DFT results

[first-order quasi-harmonic phonons in HSE06 (with r2SCAN's k-mesh correction)] La1 N5 Si3 (P2₁2₁2₁, no. 19): HSE06 equilibrium volume at room temperature with phonon contributions = 11.91 Å^3/atom, absolute ratio of negative- to positive-Grüneisen mode contributions to thermal expansion at room temperature (HSE06) = 0.00 %
[first-order quasi-harmonic phonons in HSE06 (with r2SCAN's k-mesh correction)] Al1 Cu1 Hg2 S4 (I-4, no. 82): HSE06 equilibrium volume at room temperature with phonon contributions = 22.17 Å^3/atom, absolute ratio of negative- to positive-Grüneisen mode contributions to thermal expansion at room temperature (HSE06) = 6 %